DFT results

Formula; Space group; Case; Theory; Remark; Result
rock-salt SnSb; -; -; r2SCAN+rVV10; -; "plasma energy ħω_p 8.76 eV; root-mean-square Fermi velocity 14.6 ×10⁵ m/s; interconnect figure of merit ρλ 9.84 ×10⁻¹⁶ Ω m²"
NbAg; No. 123; -; r2SCAN-L; -; ΔH_f 0.3 eV/atom
Ni9GaAl2; P4/mmm; -; r²SCAN; -; "3d-projected local density of states at the Fermi level per eV per nickel atom 0.55; 4s-projected local density of states at the Fermi level per eV per gallium atom 0.10; 4p-projected local density of states at the Fermi level per eV per gallium atom 0.13; 3p-projected local density of states at the Fermi level per eV per aluminum atom 0.13"
BaSrMg2Ge2; P4mm; -; r²SCAN; metallic, and in good metals electrons carry most of the heat; "K/G 1.39; longitudinal elastic wave velocity (v_l) 4.27 km s⁻¹; shear wave velocity 2.59 km s⁻¹; Debye-averaged speed of sound 2.86 km s⁻¹; Debye temperature 282 K; theoretical minimum κ_L 0.58 W/m·K"
orthorhombic La2Ti2O7; No. 36; conduction-band electrons; r2SCAN + spin-orbit coupling; -; "thermoelectric power at 600 K and a carrier density of 1e+18 cm⁻³ -696 uV/K; thermoelectric power at 600 K and a carrier density of 1e+19 cm⁻³ -498 uV/K; thermoelectric power at 600 K and a carrier density of 1e+20 cm⁻³ -304 uV/K; thermoelectric power at 600 K and a carrier density of 1e+21 cm⁻³ -135 uV/K"
C19H13BrO3S; No. 2; oxygen monovacancy, Wyckoff 2i, x = 0.23, y = 0.6, z = 0.38, at equilibrium with the decomposition phases; r2SCAN+rVV10 with HSE06 band edges; Its formation energy is below zero at every Fermi level, so either the crystal takes up this defect in bulk, or a competing phase that would limit it isn't listed; charge-state 0 formation energy (E_F at the VB maximum) -0.20 eV
MgPt6Sn; P4/mmm; -; r²SCAN; -; "second-order elastic constant C11 294 GPa; second-order elastic constant C12 176 GPa; second-order elastic constant C13 176 GPa; second-order elastic constant C33 289 GPa; second-order elastic constant C44 90.7 GPa; second-order elastic constant C66 95.8 GPa"
zinc-blende MgS; -; (210) surface plane, outermost layer a half-occupied layer of S, subsurface Mg, from the bulk band edges; HSE06; -; surface ionisation energy 7.4 eV